[DFT-r2SCAN] Sc₅Co₄In (space group P4/mmm): log moment slope with log volume = 1.66, hydrostatic bulk modulus = 91.2 GPa
[DFT-HSE06] SrHf₃N₄ (space group P6₃/mmc): calculated band gap = 0.00 eV
[SevenNet-0 (machine-learned potential)] V₄N (space group Pm3̄m): bulk modulus = 323 GPa
[DFT-r2SCAN] Cu2HgSiSe4 (space group I-42m): shear modulus = 26 GPa, Young's modulus = 68 GPa